{"compound": "AlTi6Si", "space_group": "P-6m2, #187", "method": "r²SCAN", "unit cell volume (8 atoms) [Å³]": 127.9}
{"compound": "B11 TiAg", "space_group": "P4/nmm, #129", "method": "r²SCAN", "unit-cell volume (Z = 2) [Å³]": 68.52}
{"compound": "MoSe2", "space_group": "Pnnm", "method": "r2SCAN+rVV10", "unit-cell volume (Z = 2) [Å³]": 114.8, "volume per atom [Å³]": 19.13}
{"compound": "CdBeRb2As2", "space_group": "P-4m2, #115", "method": "PET-MAD-S 1.6 (machine-learned potential)", "unit cell volume [Å³]": 160.5, "number of atoms in the cell": 6, "volume per atom [Å³]": 26.75}
{"compound": "InAt3", "space_group": "C2/m, #12", "method": "rVV10", "cell volume V (16 atoms) [Å³]": 688.8}
{"compound": "Si3C2Ge", "space_group": "P21", "method": "r²SCAN", "conventional cell volume (12 atoms) [Å³]": 159.1, "volume per atom [Å³]": 13.26}
{"compound": "Sn4GePb7", "space_group": "Cm, #8", "method": "r²SCAN", "conventional cell volume (Z = 2) [Å³]": 912.7, "volume per atom [Å³]": 38.03}
{"compound": "PtMnAs", "space_group": "F-43m, #216", "method": "GGA-PBE", "cell volume [Å³]": 217.0, "number of formula units Z": 4, "volume per atom [Å³]": 18.08}
{"compound": "Rb2AgBiCl6", "space_group": "Fm-3m", "method": "r2SCAN+rVV10", "volume of the conventional unit cell (40 atoms) [Å³]": 1210, "volume per atom [Å³]": 30.24}
{"compound": "Zr3ScO", "space_group": "Pm-3m, #221", "method": "r²SCAN", "volume of the unit cell [Å³]": 94.20, "number of atoms in the cell": 5, "volume per atom [Å³]": 18.84}
{"compound": "MoWGe2Si2", "space_group": "Cm, #8", "method": "PET-OMat-S (machine-learned potential)", "unit cell volume (24 atoms) [Å³]": 347.8}
{"compound": "HfAs2", "space_group": "Pnma", "method": "rev-vdW-DF2", "conventional cell volume (Z = 4) [Å³]": 225.1}
{"compound": "AuIn4", "space_group": "I41/a", "method": "r²SCAN", "unit-cell volume [Å³]": 493.9, "number of atoms in the cell": 20}
{"compound": "Sr2Y3N4", "space_group": "R-3m", "method": "GGA-PBEsol", "unit cell volume (hexagonal axes, 27 atoms) [Å³]": 490.6}
{"compound": "Li3SbO4", "space_group": "P-43n, #218", "method": "MACE-MPA-0 (machine-learned potential)", "volume of the unit cell (Z = 2) [Å³]": 186.4, "volume per atom [Å³]": 11.65}
{"compound": "V2TiHfGe2", "space_group": "I4mm, #107", "method": "GGA-PBEsol", "cell volume V [Å³]": 184.9, "number of atoms in the cell": 12, "volume per atom [Å³]": 15.41}
{"compound": "CuSiNS", "space_group": "R3m", "method": "r²SCAN", "volume of the conventional unit cell (hexagonal axes) [Å³]": 233.9, "number of atoms in the cell": 12}
{"compound": "TiIn2FeO6", "space_group": "P1, #1", "method": "r2SCAN+U", "volume of the conventional unit cell [Å³]": 116.5, "number of atoms in the cell": 10}
{"compound": "Y3GaSe2", "space_group": "C2/m", "method": "r²SCAN", "volume of the unit cell (12 atoms) [Å³]": 295.9}
{"compound": "Zn2AsI", "space_group": "P3m1, #156", "method": "PBE+D3", "volume of the unit cell (Z = 1) [Å³]": 109.9}
{"compound": "KNbS3", "space_group": "Amm2", "method": "LDA", "unit cell volume (10 atoms) [Å³]": 220.3, "volume per atom [Å³]": 22.03}
{"compound": "Mo7Ta", "space_group": "P4/mmm, #123", "method": "EAM (force field)", "unit-cell volume [Å³]": 126.8, "number of atoms in the cell": 8}
{"compound": "LaCa2", "space_group": "Cmcm, #63", "method": "r²SCAN", "unit-cell volume (Z = 4) [Å³]": 495.4, "volume per atom [Å³]": 41.28}
{"compound": "Pt6MoNb", "space_group": "P4/mmm, #123", "method": "r²SCAN", "unit cell volume (Z = 1) [Å³]": 125.1}